[r2SCAN+rVV10 with HSE06 band edges] Pnna BiNbO4 (010) on top of Cmcm Ta3N5 (110): valence band lineup (BiNbO4 measured from Ta3N5) = -1.45 eV, conduction band lineup (BiNbO4 measured from Ta3N5) = 0.459 eV